Q: What does r2SCAN+rVV10 give for the (11-23) surface of HoRh3Si7 (R-3c)?
A: The workfunction is 4.23 eV.

Q: What does DFT-r2SCAN give for a (131)-oriented orthorhombic Ag$_{3}$BaF$_{6}$ surface (Cmmm)?
A: The surface energy σ is 0.31 J/m^2.

Q: What does DFT-r2SCAN give for a single Cr ↔ Ge site swap in tetragonal Cr$_{5}$Ge$_{3}$ (I4/mcm) (charge: 0)?
A: The energy cost of swapping two nearby atoms is 1.26 eV.

Q: What does DFT-PBEsol give for tetragonal GeMnSc (I4/mmm)?
A: The V/N is 16.0 Å³ per atom.

Task: estimate the DFT-PBEsol result for orthorhombic perovskite potassium niobium oxide (pressure: 7.5 GPa) (remark: doubtful).
Answer: direction-averaged hole mass m$_{h}$ (harmonic mean) 1.418 m_0

Q: What does r2SCAN+rVV10 give for rhombohedral As$_{3}$Ca$_{3}$La (R3c)?
A: The V/N is 26.1 Å³ per atom.

Q: What does MS0 give for a (001)-oriented tetragonal Ag$_{2}$Cu$_{3}$ surface (I4/mmm) (d$_{slab}$ = 8.7 Å)?
A: The electronic density of states near the Fermi level (within about 0.2 eV) is 0.305 states/eV per atom.

Task: estimate the DFT-r2SCAN result for monoclinic Al$_{11}$LaPd (C2/m).
Answer: elastic stiffness constant C$_{11}$ 154 GPa, elastic stiffness constant C$_{12}$ 58.8 GPa, elastic stiffness constant C$_{13}$ 68.6 GPa, elastic stiffness constant C$_{22}$ 168 GPa, elastic stiffness constant C$_{23}$ 70.2 GPa and elastic stiffness constant C$_{33}$ 103 GPa

Task: estimate the DFT-r2SCAN result for tetragonal MnMoNi$_{6}$ (P4/mmm).
Answer: formation enthalpy -0.09 eV atom⁻¹

Task: estimate the r2SCAN+rVV10 result for Ge$_{0.39}$Te$_{0.3}$Se$_{0.24}$As$_{0.07}$ glass (remark: a learned potential made the glass).
Answer: density ρ 5.058 g/cm^3, Young's modulus (Y) 27.153 GPa, average number of nearest neighbors per atom 2.853, mean nearest-neighbour bond distance 2.554 Å and energy of formation ΔE$_{f}$ -0.036 eV atom⁻¹

Q: What does HSE06 + SOC give for holes in the valence band of tetragonal barium peroxide (I4/mmm)?
A: The maximum PF/τ at room temperature is 24 ×10¹⁰ W/(m K² s), the maximum PF/τ at 600 K is 64 ×10¹⁰ W/(m K² s) and the maximum PF/τ at 900 K is 93 ×10¹⁰ W/(m K² s).

Q: What does DFT-HSE06 give for a statistically disordered mixed crystal of ZnS$_{0.891}$Se$_{0.109}$ (F$\bar{4}$3m)?
A: The theoretical E$_{g}$^SOC is 3.18 eV, the theoretical band-gap bowing is 0.50 eV and the band gap bowing with SOC is 0.59 eV.

Q: What does LAK give for cubic CaO$_{6}$RaSbSc (F$\bar{4}$3m) (remark: doubtful)?
A: The direction-averaged hole mass m$_{h}$ (harmonic mean) is 1.314 m_0.

Q: What does DFT-r2SCAN give for a (110)-oriented full-Heusler Co$_{2}$SiV surface (Co2SiV termination above Co2SiV)?
A: The outward relaxation of surface Co atoms relative to the slab center is -0.15 Å, the outward relaxation of surface V atoms relative to the slab center is 0.07 Å and the outward relaxation of surface Si atoms relative to the slab center is -0.01 Å.

Task: estimate the DFT-r2SCAN result for tetragonal PPdRh (P4/nmm).
Answer: Rh 4d contribution to N(E$_{F}$) in states per eV per Rh atom 0.097, Pd 4d contribution to N(E$_{F}$) in states per eV per Pd atom 0.20 and P 3p contribution to N(E$_{F}$) in states per eV per P atom 0.13

Q: What does DFT-r2SCAN give for rhombohedral F$_{12}$K$_{2}$ScZn$_{3}$ (R$\bar{3}$m)?
A: The bare plasma frequency ω$_{pl}$ is 1.30 eV, the v$_{F}$,rms is 2.19 ×10⁵ m/s, the product of electrical resistivity ρ and carrier mean free path λ is 64.6 ×10⁻¹⁶ Ω m², the ħω_p,min is 0.10 eV, the highest plasma frequency ω$_{p}$ in any direction is 1.59 eV and the product of resistivity and electron mean free path along the most favourable axis is 43.2 ×10⁻¹⁶ Ω m².

Q: What does r2SCAN+rVV10 give for Cs3Re3S4I4 (Fm-3m)?
A: The electron effective mass m$_{n}$* (density of states) is 4.5 m_0, the conduction band effective density of states N$_{c}$ at room temperature is 2.4e+20 cm^-3, the energy separation to the next conduction band is 0.00 eV, the effective mass of a hole (m*$_{h}$) is 14 m_0, the m$_{dh}$* is 12 m_0 and the N$_{V}$ (300 K) is 1e+21 cm^-3.

Task: estimate the r2SCAN+U result for monoclinic F$_{5}$FeSc (P2$_{1}$/c).
Answer: G 25.6 GPa, Young's modulus (Y) 62.3 GPa, Poisson's ratio 0.22, density ρ 3.23 g/cm^3, bulk modulus 35.6 GPa and universal elastic anisotropy index 2.5

Q: What does DD-RSH-CAM give for Zn on C's site in 4H-SiC (P63mc) (site 2b at 1/3 2/3 0.44) (remark: further charges may be stable)?
A: The no-phonon line energy for hole trapping by the defect in charge state 0 is 1.88 eV, the reorganisation energy λ for hole capture by a centre of charge 0 is 0.31 eV, the average phonon energy ⟨ħω⟩ for hole trapping at a defect of charge 0 is 81 meV, the lower bound on the HR factor for hole capture at charge 0 is 3.9, the ΔE$_{b}$ (classical, nonradiative hole capture, q = 0) is 1.95 eV and the photoluminescence peak energy for radiative recombination of a valence-band hole with the defect in charge state 0 is 1.56 eV.

Q: What does r2SCAN+rVV10 give for Mn substituting for Ta in Ba2LaTaO6 (C2/m) (1 in 4)?
A: The total spin magnetic moment of the cell is 2 μ_B and the highest spin moment of any atom is 2.194 μ_B.

Q: What does DFT-r2SCAN give for Li substituting for Cu (site 5 of 5) in AgCu7 (P2/m) (1 in 28)?
A: The electronic density of states near the Fermi level (within about 0.4 eV) is 0.279 states/eV per atom.

Q: What does DFT-r2SCAN give for BiMgIO6 (P312)?
A: The constant-volume specific heat capacity at 298 K is 0.368 J/(g K).

Task: estimate the DFT-r2SCAN result for hexagonal Hf$_{2}$PSn (P6$_{3}$/mmc).
Answer: mean Bader charge on hafnium atoms 1.53 e, mean Bader charge on tin atoms -1.08 e and mean Bader charge on phosphorus atoms -1.97 e

Q: What does PBEsol+SOC give for cubic Ba$_{2}$CeO$_{6}$Pu (Fm$\bar{3}$m)?
A: The magnetic moment per atom is 0.36 μB per atom.